At the r²SCAN level, Co2 Cu1 Si2 (P4/mbm) shows a Drude plasma frequency of 3.49 eV, a root-mean-square Fermi velocity of 4.68 ×10⁵ m/s, a bulk resistivity × electron mean free path of 20.0 ×10⁻¹⁶ Ω m², a lowest Drude plasma frequency of 3.34 eV, a largest principal plasma frequency of 3.77 eV and a ρλ along the most favorable axis of 16.5 ×10⁻¹⁶ Ω m². At the r²SCAN level, Ga1 Mg3 Pt2 (Ibam) shows a Drude plasma frequency of 5.46 eV, a root-mean-square Fermi velocity of 7.30 ×10⁵ m/s, a bulk resistivity × electron mean free path of 13.3 ×10⁻¹⁶ Ω m², a lowest Drude plasma frequency of 4.95 eV, a largest principal plasma frequency of 5.83 eV and a ρλ along the most favorable axis of 12.2 ×10⁻¹⁶ Ω m². According to r²SCAN, SrCaRh (Cmce) has a Drude plasma frequency of 2.15 eV, a root-mean-square Fermi velocity of 3.73 ×10⁵ m/s, a bulk resistivity × electron mean free path of 43.6 ×10⁻¹⁶ Ω m², a lowest Drude plasma frequency of 1.96 eV, a largest principal plasma frequency of 2.41 eV and a ρλ along the most favorable axis of 37.5 ×10⁻¹⁶ Ω m².